[DFT-HSE06] LaCuZnAs2 in P3m1: calculated VBM–CBM gap = 0.46 eV
[r2SCAN+rVV10] Th5As4Se in Immm: calculated VBM–CBM gap = 0.00 eV
[DFT-PBEsol] Mg2Ti5C3 in R-3m: calculated VBM–CBM gap = 0.00 eV
[DFT (LDA)] CdHfF6 in P4/mmm, (001) in-plane biaxial strain of -2.25%, no out-of-plane cell relaxation: calculated VBM–CBM gap = 0.00 eV